Computed values

r²SCAN+U run on Cr₃CuO₁₆P₄ (space group Pm) finished: magnetic moment = 7.00 μB/formula unit
r²SCAN+rVV10 run on LiMg₃Sb₃ (space group P2₁/m) finished: magnetic moment = 0.00 μB/formula unit